Calculated properties

[BEEF-vdW] tetragonal LaZr2Ni intermetallic [P4/mmm, No. 123]: unit-cell volume (Z = 1) = 89.47 Å³
[r2SCAN meta-GGA] NbV2In [P4/mmm]: unit-cell volume (4 atoms) = 66.02 Å³, volume per atom = 16.50 Å³
[HSE06+D3] BSe [P63/mmc]: unit-cell volume (8 atoms) = 123.5 Å³
[HSE06 hybrid DFT] tetragonal indium bismuth vanadium oxide (InBiV2O8) [I-4m2, No. 119]: unit-cell volume (24 atoms) = 317.4 Å³, volume per atom = 13.23 Å³
[r2SCAN meta-GGA] tetragonal Sc3CuZn2 intermetallic [P4/mmm, No. 123]: unit-cell volume = 107.8 Å³, number of formula units Z = 1
[r2SCAN-L] tetragonal YCdCu intermetallic [I4mm, No. 107]: unit-cell volume (6 atoms) = 125.4 Å³
[r2SCAN meta-GGA] orthorhombic PtAg2Au5 intermetallic [Pbam, No. 55]: unit-cell volume (16 atoms) = 273.3 Å³
[r2SCAN+rVV10] rhombohedral HgInAsSe [R3m, No. 160]: unit-cell volume (hexagonal axes) = 342.7 Å³, number of formula units Z = 3, volume per atom = 28.56 Å³
[DFT (PBEsol)] rhombohedral sodium lead fluoride (NaPbF3) [R3c, No. 161]: unit-cell volume (hexagonal axes) = 486.3 Å³, number of atoms in the cell = 30, volume per atom = 16.21 Å³
[r2SCAN+rVV10] triclinic InReO4F2 [P1, No. 1]: unit-cell volume (8 atoms) = 104.6 Å³
[r2SCAN meta-GGA] orthorhombic yttrium nickel germanide (Y2Ni5Ge3) [Cmc2_1, No. 36]: unit-cell volume (Z = 4) = 611.2 Å³, volume per atom = 15.28 Å³
[rigid-ion Morse (force field)] monoclinic magnesium zinc oxide (Mg4ZnO5) [C2/m, No. 12]: unit-cell volume = 188.6 Å³, number of formula units Z = 2